Simulation summary

Formula & Space group & Functional & Result \\
\hline
KPbTbBr$_6$ & P-31c & r2SCAN+rVV10 shifted to the HSE06 gap & static refractive index n(0) 1.88; high-frequency relative permittivity 3.54; 589 nm refractive index 1.94; Δn (long-wavelength limit) 0.049; Δn at 589 nm 0.058; V$_d$ 22 \\
AgGaGeS$_4$ & P1 & r2SCAN shifted to the HSE06 gap & static refractive index n(0) 2.34; high-frequency relative permittivity 5.48; 589 nm refractive index 2.46; Δn (long-wavelength limit) 0.033; Δn at 589 nm 0.034; direct absorption onset at α = 1 μm⁻¹ 2.91 eV \\